Calculated properties

PdPtAgZn in P4mm, no. 99 by r2SCAN meta-GGA -> real part of the relative permittivity at 633 nm -6.4, dielectric loss factor ε″ at 633 nm wavelength 16
Fe₂Co₇Ni in C2/m, no. 12 by r2SCAN meta-GGA -> PDOS(EF) of iron 3d orbitals per eV per atom of Fe 0.58, PDOS(EF) of cobalt 3d orbitals per eV per atom of Co 0.76, PDOS(EF) of nickel 3d orbitals per eV per atom of Ni 0.91
ZnSiO₃ in Ibam, no. 72, Bi substituting for Si, on 1 of 8 sublattice sites by r2SCAN meta-GGA -> net spin magnetic moment per cell 1 Bohr magnetons, maximum atom-resolved spin moment 0.221 Bohr magnetons
Sr2CoWO6 in P21/c, (001) surface, ending in half a plane of Sr over O by r2SCAN+U -> outward relaxation of surface Sr atoms relative to the slab center -0.39 angstrom
TlNpBr6 in C2/m by r2SCAN+rVV10 -> formation energy from the elements -1.22 eV/atom
Ag₁₀SiGe in Imm2, no. 44 by DFT (PBEsol) -> density of states within about 0.4 eV of the Fermi energy 0.325 states/eV per atom, highest zone-center phonon frequency of the computed cell 189.8 cm^-1, mixing enthalpy with respect to P-62m Ag₅Si and P-62m Ag₅Ge 0.627 meV per atom
B20 RhGe in P2₁3, no. 198 by HSE06 + SOC -> undoped electrical conductivity over relaxation time at 300 K 55 ×10¹⁸ per Ω m s, undoped electrical conductivity over relaxation time at 600 K 59 ×10¹⁸ per Ω m s, undoped electrical conductivity over relaxation time at 900 K 66 ×10¹⁸ per Ω m s
Ni₃Si in Pm-3m, no. 221, shear strain of +4.5% between the [110] and [001] directions by DFT (PBEsol) -> frequency of the lowest Γ-point optical mode (negative values denote imaginary frequencies) 197.5 cm^-1
AgIn₃P₂Se₂ in P-4m2, no. 115, missing P atom, at the allowed chemical potentials that minimize its formation energy by r2SCAN+rVV10 with HSE06 band edges (remark: further charges may be stable) -> charge-state +1 formation energy (EF at the VB maximum) 1.93 eV, charge-state 0 formation energy (EF at the VB maximum) 2.82 eV, charge-state -1 formation energy (EF at the VB maximum) 3.22 eV, charge-state -2 formation energy (EF at the VB maximum) 4.87 eV
spinel Y₂MgS₄ in Fd-3m, no. 227 by r2SCAN meta-GGA -> atomic volume 24.7 Å3/atom
Ca/BAs(001) interface by r2SCAN with HSE06 band edges (remark: this method failed a lab check: a barrier's change between two contacts on one III–V crystal; this method failed a lab check: a barrier's change between two nitrides or other such compounds on Si or Ge) -> Schottky barrier to the conduction band 1.17 eV, Schottky barrier to the valence band 0.587 eV
SrLa2Se4 in I-42d, at 600 K by r2SCAN+rVV10 -> phonon thermal conductivity 0.99 W m⁻¹ K⁻¹, lattice contribution to thermal conductivity in the isotopically pure limit 1.0 W m⁻¹ K⁻¹, lattice thermal conductivity at a crystallite size of 100 nm 0.90 W m⁻¹ K⁻¹, lattice contribution to the thermal diffusivity 0.65 mm²/s, isochoric heat capacity Cv 1.52 MJ/(m³ K), Cv-weighted anharmonic phonon linewidth as % of frequency 3.0